DFT results

Crystal & Symmetry & Case & Method & Remark & Cleaving energy [J/m^2] \\
\hline
Hf$_{2}$SSe$_{3}$ & No. 6 & sheet, 1-layer-thick film & MACE-MPA-0+D3(BJ) (machine-learned potential) & - & 0.44 \\
In$_{5}$GaSe$_{6}$ & No. 8 & sheet, 1-layer-thick film & r2SCAN+D3(BJ) & - & 0.26 \\
Bi2BrI5 & Cm & sheet, 2 layers & PET-OMat-S+D3(BJ) (machine-learned potential) & - & 0.19 \\
In$_{6}$Se$_{3}$Te$_{2}$S & No. 8 & sheet, 2L & PBE+D3(BJ) & - & 0.31 \\
TaPtAs$_{2}$Br$_{2}$ & No. 6 & sheet, 1-layer-thick film & PBE+D3(BJ) & - & 0.44 \\
HfSeTe & P3m1 & sheet, 2 layers & PBE+D3(BJ) & - & 0.48 \\
orthorhombic WTe$_{2}$ & - & sheet, 2L & r2SCAN+rVV10 & - & 0.35 \\
CdP$_{2}$SnS$_{6}$ & No. 148 & sheet, 1-layer-thick film & DFT (LDA) & doubtful: it includes the strain energy of another functional's geometry & 0.26 \\
Sn3GeO4 & I4mm & sheet, 1 layer & rev-vdW-DF2 & - & 0.42 \\
3R-MoSSe & R3m & sheet, 4 layers & PBE+D3(BJ) & - & 0.66 \\
CdI2-type VTe$_{2}$ & - & sheet, 3L & PBE+D3(BJ) & - & 0.66 \\
Ge$_{2}$Si & No. 139 & sheet, 4L & DFT (LDA) & - & 0.90 \\
β-PbO & Pbcm & sheet, 1 layer & PBE+D3(BJ) & - & 0.39 \\
PtS$_{2}$ & No. 164 & sheet, 4L & PET-OMat-S+D3(BJ) (machine-learned potential) & - & 0.64 \\
β-MoTe$_{2}$ & - & sheet, 1-layer-thick film & r2SCAN+D3(BJ) & - & 0.41 \\
YBr & No. 164 & sheet, 3L & r2SCAN+D3(BJ) & - & 0.24 \\
SbVSe$_{4}$ & No. 10 & sheet, 2L & PBE+D3(BJ) & - & 0.49 \\
CaCdCl4 & C2/m & sheet, 2 layers & PET-OMat-S+D3(BJ) (machine-learned potential) & - & 0.20 \\
W$_{3}$S$_{3}$TeSe$_{2}$ & No. 8 & sheet, 2L & PET-OMAD-S+D3(BJ) (machine-learned potential) & - & 0.97 \\
In$_{2}$TeSe & No. 8 & sheet, 2L & PBE+D3(BJ) & - & 0.32 \\
NbSn$_{3}$S$_{8}$ & No. 164 & sheet, 1-layer-thick film & vdW-DF-C09 & - & 0.47 \\
SnSSe & No. 164 & sheet, 1-layer-thick film & MACE-MPA-0+D3(BJ) (machine-learned potential) & - & 0.38 \\
ZrSnS$_{2}$Se$_{2}$ & No. 6 & sheet, 3L & PBE+D3(BJ) & - & 0.37 \\
HfSn$_{4}$S$_{10}$ & No. 12 & sheet, 1-layer-thick film & PBE+D3(BJ) & doubtful: the k-mesh, or the interpolation on it, may be too coarse & 0.45 \\
MoSeTe & No. 164 & sheet, 2L & PET-OMAD-S+D3(BJ) (machine-learned potential) & - & 1.05 \\
Nb$_{2}$S$_{3}$Te & No. 31 & sheet, 3L & PBE+D3(BJ) & - & 0.58 \\
alpha-SnSe & No. 62 & sheet, 2L & rev-vdW-DF2 & - & 0.48 \\
GeSb$_{2}$SeTe$_{3}$ & No. 160 & sheet, 2L & DFT (LDA) & - & 0.33 \\
Bi$_{2}$S$_{3}$ & No. 166 & sheet, 1-layer-thick film & PBE+D3 & - & 0.36 \\
α-GeSe & No. 62 & sheet, 3L & rev-vdW-DF2 & - & 0.50 \\
AlOCl & No. 59 & sheet, 1-layer-thick film & PET-OMAD-S+D3(BJ) (machine-learned potential) & - & 0.30 \\
InGaSeTe & No. 160 & sheet, 1-layer-thick film & DFT (LDA) & - & 0.18 \\